Computed values

[HSE] Co2Ni3PtSi6 [Pm, monoclinic] (remark: doubtful: it includes the strain energy of another functional's geometry): mixing enthalpy with respect to P21/m CoNi2Si3 and P21/m CoPt2Si3 = 11.86 meV per atom